{"formula": "Co2CuAl3", "sg": "P4/mmm", "case": "(101) surface, 5.4 Å film", "xc": "PBEsol+SOC", "magnetic moment [μB/atom]": 0.15}